Calculated properties

[DFT (r2SCAN)] SixHf1−xO2 (x = 0.6)/gallium nitride stack (remark: a learned potential made the glass): insulator density = 4.301 g/cm³, insulator's optical permittivity = 2.578
[DFT (r2SCAN)] La0.5Sc0.5O0.91N0.39/gallium nitride stack (remark: a learned potential made the glass): insulator density = 4.965 g/cm³, insulator's optical permittivity = 4.933
[DFT (r2SCAN)] amorphous Si0.6B0.4O1.8 on GaN (remark: a learned potential made the glass): insulator density = 1.946 g/cm³, insulator's optical permittivity = 2.038
[DFT (r2SCAN)] amorphous Hf0.7Y0.3O1.85 on 4H-SiC (remark: a learned potential made the glass): insulator density = 7.863 g/cm³, insulator's optical permittivity = 4.006
[DFT (r2SCAN)] Hf0.7Zn0.3O1.7/4H-SiC stack (remark: a learned potential made the glass): insulator density = 8.303 g/cm³, insulator's optical permittivity = 4.085
[DFT (r2SCAN)] magnesium titanate/4H-SiC stack (remark: a learned potential made the glass): insulator density = 3.36 g/cm³, insulator's optical permittivity = 3.92
[DFT (r2SCAN)] amorphous Hf0.8Nb0.2O1.8N0.2 on 4H-SiC (remark: a learned potential made the glass): insulator density = 7.946 g/cm³, insulator's optical permittivity = 4.475
[DFT (r2SCAN)] amorphous Hf0.9Sr0.1O1.9 on monolayer MoS2 (remark: a learned potential made the glass; this method failed its lab check): insulator density = 8.561 g/cm³, insulator's optical permittivity = 3.993
[DFT (r2SCAN)] amorphous Y0.9Ca0.1O1.45 on GaN (remark: a learned potential made the glass): insulator density = 4.657 g/cm³, insulator's optical permittivity = 3.664